DFT (r2SCAN) gives orthorhombic RhNbO4 (space group P21212) a net magnetic moment of 0.00 μB/formula unit.
DFT (r2SCAN) predicts that brannerite-type ZnV2O6 (space group C2/m) has a net magnetic moment of 0.00 μB/formula unit.
DFT (r2SCAN) predicts that orthorhombic ScRu4Ga3 (space group Pmmm) has a net magnetic moment of 1.10 μB/formula unit.
DFT-PBEsol gives orthorhombic Hf3Co2V2Si5 (space group Pmm2) a net magnetic moment of 0.39 μB/formula unit.
DFT (r2SCAN) predicts that hexagonal Hf5NiSn3 (space group P63/mcm) has a net magnetic moment of 0.00 μB/formula unit.
PBE0 predicts that trigonal dichromium nitride (Cr2N) (space group P-31m) (remark: in its own antiferromagnetic order) has a net magnetic moment of 0.00 μB/formula unit.
DFT (r2SCAN) predicts that B2 VRu has a net magnetic moment of 0.8 μB/formula unit.
DFT (r2SCAN) predicts that hexagonal La3Ru7 (space group P63/mcm) has a net magnetic moment of 0.00 μB/formula unit.
DFT (r2SCAN) predicts that AgTaKr2Cl6 (space group Fm-3m) has a net magnetic moment of 0.00 μB/formula unit.
DFT (r2SCAN) gives tetragonal Ti3Cd2 (space group I4/mmm) a net magnetic moment of 0.00 μB/formula unit.
AM05 gives Na2BiFeO4 (space group P2/m) a net magnetic moment of 0.00 μB/formula unit.
HSE06+D3 predicts that Hg2(BF4)F3 (space group C2/m) has a net magnetic moment of 0.00 μB/formula unit.
DFT-PBEsol predicts that Mg3LaPr2Ag3 (space group Amm2) (remark: another spin order may be lower) has a net magnetic moment of 5.31 μB/formula unit.
DFT (r2SCAN) predicts that monoclinic Ba3FeTiN4 (space group P21/m) has a net magnetic moment of 0.00 μB/formula unit.
DFT-PBEsol gives hexagonal Ti2CoGa3 (space group P63/mmc) a net magnetic moment of 1.81 μB/formula unit.
DFT (r2SCAN) predicts that LaIrH6 (space group F-43m) has a net magnetic moment of 0.00 μB/formula unit.